We ran HSE06+D3 on orthorhombic CHPNF5 in No. 62 and found that its unit cell volume (36 atoms) is 522.7 Å³ and its volume per atom is 14.52 Å³.